Calculated properties

orthorhombic GeSi5C6 (No. 21) by GGA-PBEsol => lowest optical phonon at the zone centre (negative if imaginary) 243.1 cm⁻¹, mean linear thermal expansion coefficient at 300 K 2.511 10⁻⁶/K, mean Grüneisen parameter at 300 K 0.734, heat capacity at constant pressure at 300 K 169.6 J/(mol K), entropy at 298.15 K 113.12 J/(mol K)
cubic CoSnSb (No. 216) by GGA-PBEsol => lowest optical phonon at the zone centre (negative if imaginary) 158.6 cm⁻¹, mean linear thermal expansion coefficient at 300 K 13.68 10⁻⁶/K, mean Grüneisen parameter at 300 K 2.126, heat capacity at constant pressure at 300 K 75.00 J/(mol K), entropy at 298.15 K 113.49 J/(mol K)
rhombohedral InBiTe2 (No. 160) by PET-OMAD-S (machine-learned potential) => lowest optical phonon at the zone centre (negative if imaginary) 48.77 cm⁻¹, mean linear thermal expansion coefficient at 300 K 18.21 10⁻⁶/K, mean Grüneisen parameter at 300 K 1.205, heat capacity at constant pressure at 300 K 100.68 J/(mol K), entropy at 298.15 K 218.76 J/(mol K)
tetragonal In3As2P (No. 119) by GGA-PBEsol => lowest optical phonon at the zone centre (negative if imaginary) 48.67 cm⁻¹, mean linear thermal expansion coefficient at 300 K 4.916 10⁻⁶/K, mean Grüneisen parameter at 300 K 0.609, heat capacity at constant pressure at 300 K 140.94 J/(mol K), entropy at 298.15 K 221.34 J/(mol K)